Calculated properties

At the r2SCAN+rVV10 level, NdPSe4 (space group #2) shows a unit-cell volume (12 atoms) of 336.6 Å³ and a volume per atom of 28.05 Å³.

According to r2SCAN, Ba2CuGeSi2 (space group #69) has a volume of the unit cell of 1235 Å³ and a number of atoms in the cell of 48.

At the PBE level, WTiO4 (space group #65) shows a cell volume V of 133.1 Å³ and a number of formula units Z of 2.

According to PBEsol, CoNi3 (space group #12) has a unit cell volume of 82.90 Å³ and a number of atoms in the cell of 8.

According to PBE, TiVO3 (space group R3c) has a unit cell volume (hexagonal axes, 30 atoms) of 308.9 Å³ and a volume per atom of 10.30 Å³.

According to vdW-DF3-opt2, GeAsTe (space group #164) has a cell volume (6 atoms) of 152.7 Å³.

According to PBEsol, CuGaSeS (space group #123) has a volume of the conventional unit cell of 66.67 Å³ and a number of formula units Z of 1.

At the AM05 level, LiNbO3-type ZnPbO3 shows a unit cell volume (hexagonal axes, Z = 6) of 368.6 Å³ and a volume per atom of 12.29 Å³.

At the r2SCAN level, AgBe2C (space group #164) shows a unit cell volume (Z = 1) of 40.08 Å³.

According to r2SCAN, VMn2NiP2 (space group #26) has a conventional cell volume (Z = 2) of 146.6 Å³.

At the r2SCAN level, Sn5SiC6 (space group #157) shows a unit cell volume (12 atoms) of 179.2 Å³.

At the PBEsol+D3 level, tellurium dioxide (space group #26) shows a conventional cell volume of 172.4 Å³ and a number of formula units Z of 4.